Computed values

[DFT-r2SCAN] tetragonal Ni2RhPdGe2 (P4mm, tetragonal) (remark: metallic, and in good metals electrons carry most of the heat): electronic thermal conductivity from the Wiedemann–Franz law at 300 K = 35 W/(m·K), B/G = 3.14, P-wave velocity V_P = 5.30 km/s, shear wave velocity = 2.51 km/s, mean sound speed = 2.82 km/s, Θ_D = 356 K, amorphous limit of the lattice thermal conductivity = 1.0 W/(m·K)
[DFT-r2SCAN] rhombohedral CaCu2Al (R-3m, rhombohedral) (remark: metallic, and in good metals electrons carry most of the heat): electronic thermal conductivity from the Wiedemann–Franz law at 300 K = 110 W/(m·K), B/G = 1.80, P-wave velocity V_P = 5.10 km/s, shear wave velocity = 2.88 km/s, mean sound speed = 3.20 km/s, Θ_D = 356 K, amorphous limit of the lattice thermal conductivity = 0.84 W/(m·K)
[DFT-r2SCAN] L12 ScPd3 (Pm-3m) (remark: metallic, and in good metals electrons carry most of the heat): electronic thermal conductivity from the Wiedemann–Franz law at 300 K = 66 W/(m·K), B/G = 2.76, P-wave velocity V_P = 4.95 km/s, shear wave velocity = 2.45 km/s, mean sound speed = 2.75 km/s, Θ_D = 327 K, amorphous limit of the lattice thermal conductivity = 0.87 W/(m·K)
[DFT-r2SCAN] CaPd2Ag4 (I4/mmm) (remark: metallic, and in good metals electrons carry most of the heat): electronic thermal conductivity from the Wiedemann–Franz law at 300 K = 100 W/(m·K), B/G = 3.36, P-wave velocity V_P = 3.98 km/s, shear wave velocity = 1.84 km/s, mean sound speed = 2.07 km/s, Θ_D = 233 K, amorphous limit of the lattice thermal conductivity = 0.61 W/(m·K)
[DFT-r2SCAN] rhombohedral PdAlO2 (R-3m, rhombohedral) (remark: metallic, and in good metals electrons carry most of the heat): electronic thermal conductivity from the Wiedemann–Franz law at 300 K = 180 W/(m·K), B/G = 2.01, P-wave velocity V_P = 7.21 km/s, shear wave velocity = 3.94 km/s, mean sound speed = 4.40 km/s, Θ_D = 601 K, amorphous limit of the lattice thermal conductivity = 1.8 W/(m·K)
[DFT-r2SCAN] cubic V3Mo5 (Im-3m, cubic) (remark: metallic, and in good metals electrons carry most of the heat): electronic thermal conductivity from the Wiedemann–Franz law at 300 K = 140 W/(m·K), B/G = 2.63, P-wave velocity V_P = 6.48 km/s, shear wave velocity = 3.25 km/s, mean sound speed = 3.65 km/s, Θ_D = 444 K, amorphous limit of the lattice thermal conductivity = 1.2 W/(m·K)
[DFT-r2SCAN] η2-CuAl, at T = 300 K (remark: metallic, and in good metals electrons carry most of the heat; the lattice part leaves out scattering by electrons, so may be too high): electronic thermal conductivity from the Wiedemann–Franz law at 300 K = 150 W/(m·K), lattice thermal conductivity = 5.0 W/(m·K), k_L (no isotope scattering) = 5.1 W/(m·K), lattice contribution to the thermal conductivity with 100 nm grains = 3.2 W/(m·K), lattice contribution to the thermal diffusivity = 1.8 mm²/s, volumetric heat capacity at constant volume = 2.75 MJ/(m³ K), heat-capacity-weighted anharmonic linewidth (% of frequency) = 2.3
[DFT-r2SCAN] tetragonal Zn3GaO4 (I-42m, tetragonal) (remark: metallic, and in good metals electrons carry most of the heat): electronic thermal conductivity from the Wiedemann–Franz law at 300 K = 40 W/(m·K), B/G = 3.45, P-wave velocity V_P = 5.91 km/s, shear wave velocity = 2.70 km/s, mean sound speed = 3.04 km/s, Θ_D = 394 K, amorphous limit of the lattice thermal conductivity = 1.2 W/(m·K)
[DFT-r2SCAN] rhombohedral Ca3Pd2 (R-3, rhombohedral), at T = 300 K (remark: metallic, and in good metals electrons carry most of the heat; the lattice part leaves out scattering by electrons, so may be too high): electronic thermal conductivity from the Wiedemann–Franz law at 300 K = 36 W/(m·K), κ_ph ∥ a = 1.2 W/(m·K), κ_lat (b axis) = 1.2 W/(m·K), c-axis lattice thermal conductivity = 1.3 W/(m·K)
[DFT-r2SCAN] Ca2CuAl3 (P63/mmc) (remark: metallic, and in good metals electrons carry most of the heat): electronic thermal conductivity from the Wiedemann–Franz law at 300 K = 33 W/(m·K), B/G = 1.32, P-wave velocity V_P = 6.42 km/s, shear wave velocity = 3.94 km/s, mean sound speed = 4.35 km/s, Θ_D = 478 K, amorphous limit of the lattice thermal conductivity = 1.1 W/(m·K)
[DFT-r2SCAN] tetragonal YPd5Ge (P4/mmm, tetragonal) (remark: metallic, and in good metals electrons carry most of the heat): electronic thermal conductivity from the Wiedemann–Franz law at 300 K = 120 W/(m·K), B/G = 2.58, P-wave velocity V_P = 4.77 km/s, shear wave velocity = 2.41 km/s, mean sound speed = 2.70 km/s, Θ_D = 314 K, amorphous limit of the lattice thermal conductivity = 0.81 W/(m·K)
[DFT-r2SCAN] hexagonal LaPtSn (P-62m, hexagonal) (remark: metallic, and in good metals electrons carry most of the heat): electronic thermal conductivity from the Wiedemann–Franz law at 300 K = 13 W/(m·K), B/G = 2.15, P-wave velocity V_P = 3.95 km/s, shear wave velocity = 2.12 km/s, mean sound speed = 2.36 km/s, Θ_D = 244 K, amorphous limit of the lattice thermal conductivity = 0.55 W/(m·K)